r2SCAN+rVV10 predicts that monoclinic RbSiHSe (C2/m) has a unit cell volume (Z = 4) of 381.6 Å³.
PET-OMat-S (machine-learned potential) gives rhombohedral Sc4Pd2AgIn (R-3m) a conventional cell volume (hexagonal axes) of 475.5 Å³ and a number of formula units Z of 3.
PET-OMat-S (machine-learned potential) predicts that orthorhombic Ti2Ru7 (Fmmm) has a cell volume V (36 atoms) of 531.6 Å³.
r2SCAN+rVV10 predicts that monoclinic GaHTe (Cm) has a cell volume (12 atoms) of 308.9 Å³ and a volume per atom of 25.74 Å³.
GAM predicts that tetragonal Ca3ZnIn4N4 (I4mm) has a conventional cell volume (Z = 2) of 449.3 Å³.
r²SCAN gives orthorhombic sodium cyanate (Pnma) a unit cell volume of 218.9 Å³ and a number of formula units Z of 4.
EAM (force field) predicts that rhombohedral NiPtAl5 (R3m) (remark: doubtful: it relaxed to a cell whose proportions differ from the given one's by over 8%) has a cell volume (hexagonal axes, 21 atoms) of 323.1 Å³.
MACE-MPA-0 (machine-learned potential) gives trigonal ScY3O6 (P-3m1) a unit cell volume of 150.2 Å³, a number of formula units Z of 1 and a volume per atom of 15.02 Å³.
r2SCAN+D3(BJ) gives hexagonal Na3Sr3P2Sb (P-62m) a volume of the conventional unit cell (9 atoms) of 240.6 Å³.
GGA-PBEsol gives monoclinic AgMnAlTe3 (Cm) (remark: not the ground state) a unit cell volume (12 atoms) of 358.8 Å³.
r²SCAN gives tetragonal HfVB2 (P4/mmm) a unit cell volume (4 atoms) of 47.57 Å³.
CHGNet 0.3.0 (machine-learned potential) predicts that V2MoO6 (P-31m) has a unit cell volume (9 atoms) of 96.56 Å³ and a volume per atom of 10.73 Å³.